tetragonal VNb2Mn3 (P4/mmm, no. 123) by HSE => energy of formation 0.54 eV/atom